DFT results

Q: What does r²SCAN+D3(BJ) give for Sn₃Te₁₀V₂ (C2/m) (remark: another spin order may be lower)?
A: The net moment is 3.14 μB/formula unit.

Task: estimate the r²SCAN+U result for ScCrO4 (C2221).
Answer: net moment 1.00 μB/formula unit